First-principles data

Cs4Ti3S14 (space group C2/c, no. 15) by Boltzmann transport at a constant relaxation time (r2SCAN's bands fitted to HSE06's, with spin-orbit coupling) -> maximum n-type power factor at 600 K (τ = 10 fs) 10.4 μW/(cm K²), best-axis power factor S²σ at optimal electron doping at 600 K for a relaxation time of 10 fs 29.8 μW/(cm K²), maximum p-type power factor at 600 K (τ = 10 fs) 10.0 μW/(cm K²), maximum p-type power factor along the best axis at 600 K (τ = 10 fs) 26.3 μW/(cm K²), electron transport effective mass at 600 K and a carrier density of 10²¹ cm⁻³ 3.63 m0, S (n-type, 10²¹ cm⁻³, 600 K, constant τ) -76.1 uV/K